crystal & space group & theory & result \\
\hline
Ti4Zn & No. 139 & AM05 & conventional cell volume 159.6 Å³; number of formula units Z 2; volume per atom 15.96 Å³ \\
La4Au3Li & No. 25 & PBEsol & unit cell volume 213.9 Å³; number of formula units Z 1 \\